Crystal; Space group; Case; experiment; Theory; Remark; Result
RbTiO(PO4); Pna21; Ta on Ti's site, site 4a at 0.13 0.5 0.57; -; r2SCAN with HSE06 band edges; "further charges may be stable; Its formation energy is below zero at every Fermi level, so either the crystal takes up this defect in bulk, or a competing phase that would limit it isn't listed"; emission bandwidth at 300 K for hole capture by a center of charge 0 0.74 eV
Y(CN2)F; P21/m; S-for-F substitution; -; r2SCAN with HSE06 band edges; further charges may be stable; "(+/0) donor level above the valence band 1.57 eV; (+/0) donor level below the conduction band 2.99 eV; (0/-) acceptor level above the valence band 1.75 eV; (0/-) acceptor level below the conduction band 2.81 eV"
rocksalt zirconium carbide; -; -2% uniaxial strain along [111]; unstrained ZrC (Fm-3m): zone-centre TO phonon 13 THz, or 434 cm⁻¹ (zone-centre optical mode, TO and LO not distinguished); r2SCAN meta-GGA; without LO-TO splitting; maximum zone-center phonon frequency (no LO-TO splitting) 421 1/cm
ordered SrMg0.5Zn0.5Bi2; I-4m2; -; -; r2SCAN+rVV10; -; "imaginary part of the interband dielectric function at 3 eV 18; imaginary part of the interband dielectric function at 5 eV 7.9"
LaRh2Al2; P4/nmm; -; -; r2SCAN meta-GGA; -; DOS at E_F 0.46 per eV per atom
Pd2Te; Cmc21; -; -; r2SCAN meta-GGA; -; ΔH_f -0.3 eV atom⁻¹
DyCo2Si2; I4/mmm; -; -; r2SCAN meta-GGA; -; "electric field gradient V_zz at Co -3.79 ×10²¹ V/m²; Co quadrupolar asymmetry parameter η_Q 0.00; unsigned quadrupole coupling constant (QCC) of Co 38.5 MHz; highest Co NQR frequency 8.25 MHz; electric field gradient V_zz at Si 2.08 ×10²¹ V/m²; Si quadrupolar asymmetry parameter η_Q 0.00"
3C-silicon carbide; -; pair made of an Al-for-Si substitution and the C vacancy; -; r2SCAN meta-GGA; -; "binding energy of the complex (positive if bound) for (Al_Si–V_C)^• from Al_Si′ + V_C^•• 1.54 eV; binding energy of the complex (positive if bound) for (Al_Si–V_C)^× from Al_Si′ + V_C^• 1.19 eV"
silicon strontium oxynitride glass (Sr/(Si+Sr) = 0.19, N/(N+O) = 0.56); -; -; -; r2SCAN meta-GGA; a learned potential made the glass; low-frequency dielectric constant 8.593
Ti2TaAlC2; P63/mmc; -; -; r2SCAN meta-GGA; -; "electric field gradient V_zz at C 0.38 ×10²¹ V/m²; C quadrupolar asymmetry parameter η_Q 0.00"
Ti2ON2; P1; Bi-for-Ti substitution; -; the study of a defect (r2SCAN, against HSE06's band edges); -; defect formation energy (DFE) with E_F at the center of the band gap, under defect-favoring growth conditions 4.07 eV
Sr3ScAs3; Cmcm; -; -; r2SCAN meta-GGA; -; "theoretical density 4.18 g/cm³; E_coh per atom 3.97 eV atom⁻¹"
Na3Ca3InP4; P63mc; -; -; r2SCAN meta-GGA; -; "average self-force constant of Na 38 N/m; average self-force constant of Ca 66 N/m; average self-force constant of In 163 N/m; average self-force constant of P 97 N/m"
lithium dysprosium tetraphosphate; C2/c; -; -; r2SCAN meta-GGA; -; "mean phonon frequency ⟨ω⟩ for Li atoms 391 1/cm; mean phonon frequency ⟨ω⟩ for Dy atoms 129 1/cm; mean phonon frequency ⟨ω⟩ for P atoms 646 1/cm; mean phonon frequency ⟨ω⟩ for O atoms 537 1/cm"
Mn3Ga4; C2/m; -; -; r2SCAN meta-GGA; -; bulk modulus B_0 78 GPa
K3MnRh3S8; R-3m; -; -; r2SCAN meta-GGA; -; "E above hull 9 meV per atom; E_coh per atom 3.98 eV atom⁻¹; theoretical density 3.87 g/cm³"
PdZn5; Cmmm; -; -; r2SCAN meta-GGA; -; "absorption cross section per particle volume (C_abs/V) for a small sphere immersed in water, 400 to 700 nm 15 μm²/μm³; absorption cross section per particle volume (C_abs/V) for a small sphere immersed in water, 700 to 1350 nm 3.1 μm²/μm³"
ordered Hg0.25Zn0.75S0.5Se0.5; Amm2; -; -; MGGAC; -; calculated minimum direct band gap 1.688 eV
Sr8O; Fm-3m; -; -; r2SCAN meta-GGA; -; "elastic shear modulus 5 GPa; Young's modulus of elasticity 14 GPa"
PdInSn; P42/mmc; -; -; DFT-LDA; -; lowest zone-center optical phonon frequency (negative if imaginary) 81.78 1/cm
FePd12Ga3; P4/mmm; -; -; r2SCAN meta-GGA; -; "Ga 4p orbital occupancy per atom 2.0; normalized first moment of the occupied Ga 4p projected density of states about E_F -3.84 eV"
CoH2Br2; C2/m; -; -; r2SCAN+U+rVV10; -; atomic volume 21 A^3/atom
α-aluminium phosphate; -; O vacancy, site 6c at 0.12 0.71 0.27; -; r2SCAN with HSE06 band edges; further charges may be stable; "(2+/0) transition level above the valence band 2.52 eV; (2+/0) transition level below the conduction band 5.20 eV"
Na2BiInI6; R3; -; -; r2SCAN+rVV10; -; ΔH_f -0.9 eV atom⁻¹